Simulation summary

Formula, Functional, Remark, Result
Ge30Te50S20 glass, r2SCAN+rVV10, a learned potential made the glass, harmonic lattice specific heat C_V at 100 K 0.192 J/(g K); harmonic lattice specific heat C_V at 150 K 0.225 J/(g K); harmonic lattice specific heat C_V at 200 K 0.242 J/(g K); harmonic lattice specific heat C_V at 250 K 0.251 J/(g K); harmonic lattice specific heat C_V at 300 K 0.257 J/(g K); harmonic lattice specific heat C_V at 400 K 0.263 J/(g K)
50.4Ta2O5-19.5TiO2-18GeO2-12HfO2 glass (mol%), r2SCAN+rVV10, a learned potential made the glass, harmonic lattice specific heat C_V at 100 K 0.137 J/(g K); harmonic lattice specific heat C_V at 150 K 0.203 J/(g K); harmonic lattice specific heat C_V at 200 K 0.255 J/(g K); harmonic lattice specific heat C_V at 250 K 0.295 J/(g K); harmonic lattice specific heat C_V at 300 K 0.325 J/(g K); harmonic lattice specific heat C_V at 400 K 0.365 J/(g K)
Al0.59Hf0.26Si0.15O0.999N0.47 glass, r2SCAN+rVV10, a learned potential made the glass, harmonic lattice specific heat C_V at 500 K 0.580 J/(g K); harmonic lattice specific heat C_V at 600 K 0.609 J/(g K)
amorphous Zr51Si49 oxide, r2SCAN+rVV10, a learned potential made the glass, harmonic lattice specific heat C_V at 500 K 0.680 J/(g K); harmonic lattice specific heat C_V at 600 K 0.714 J/(g K)
amorphous Hf90Nb10 oxide, r2SCAN+rVV10, a learned potential made the glass, harmonic lattice specific heat C_V at 100 K 0.118 J/(g K); harmonic lattice specific heat C_V at 150 K 0.177 J/(g K); harmonic lattice specific heat C_V at 200 K 0.223 J/(g K); harmonic lattice specific heat C_V at 250 K 0.258 J/(g K); harmonic lattice specific heat C_V at 300 K 0.283 J/(g K); harmonic lattice specific heat C_V at 400 K 0.316 J/(g K)
C67H33 glass (density 2.518 g/cm³), r2SCAN+rVV10, a learned potential made the glass; the glass is under strong stress, harmonic lattice specific heat C_V at 500 K 1.46 J/(g K); harmonic lattice specific heat C_V at 600 K 1.71 J/(g K)
Ge33Te67 glass, r2SCAN+rVV10, a learned potential made the glass, harmonic lattice specific heat C_V at 500 K 0.225 J/(g K); harmonic lattice specific heat C_V at 600 K 0.226 J/(g K)
non-crystalline W58Ir25Fe17, DFT (r2SCAN), a learned potential made the glass; some cells are partly ordered, harmonic lattice specific heat C_V at 100 K 0.106 J/(g K); harmonic lattice specific heat C_V at 150 K 0.127 J/(g K); harmonic lattice specific heat C_V at 200 K 0.137 J/(g K); harmonic lattice specific heat C_V at 250 K 0.142 J/(g K); harmonic lattice specific heat C_V at 300 K 0.145 J/(g K); harmonic lattice specific heat C_V at 400 K 0.148 J/(g K)